Computed values

crystal	symmetry	case	theory	remark	lowest optical phonon at the zone centre (negative if imaginary) [cm⁻¹]
W5Au	Cmmm	-	EAM (force field)	-	72.48
Ba2IrZnO6	Fm-3m	-	PET-OMat-S (machine-learned potential)	not the ground state	104.2
Zn3AuAl2	R-3m, rhombohedral	-	MACE-MPA-0 (machine-learned potential)	-	-71.40
NiHfGe2	P4/nmm, tetragonal	-	PBEsol	-	88.63
ordered Ge0.625Si0.375	Cm, monoclinic	ε_biax = -2% in the (010) plane	r²SCAN	-	72.30
Ga4MgP4S	R3m, rhombohedral	-	PBEsol	-	45.18
ordered Ga0.25Al0.75P0.75Sb0.25	Cm, monoclinic	uniaxial [010] strain of -1%	HISS	-	71.16
Y2Ir2In	Immm	+1.5% biaxial strain in the (100) plane	PBEsol	-	81.24
InAg4Sn	C2/m	on the lattice of AuAg4Sn	PBEsol	-	68.25
ordered Mg0.5Cd0.5Be2Te3	P3m1, trigonal	-	r²SCAN	-	24.88
ordered CuGaSe0.5Te1.5	C2, monoclinic	ε_biax = -2.4% in the (001) plane	r²SCAN	-	58.91
D03 Fe3Ge	-	uniaxial [111] strain of -1.2%	MACE-MPA-0 (machine-learned potential)	-	193.3
ordered Al0.5Ga0.5Sb0.25As0.75	Pmm2, orthorhombic	biaxially strained by +1.5% in the (001) plane, cell otherwise fixed	HSE06	-	61.69
ordered Sc0.2Al0.4Ga0.4N	R3m, rhombohedral	-	MACE-MPA-0 (machine-learned potential)	-	61.72
Pb4MgTeSe4	I4/m	-	GFN1-xTB (tight binding)	-	30.24
NiCo3Rh2	C2/m, monoclinic	-	SevenNet-l3i5 (machine-learned potential)	-	97.46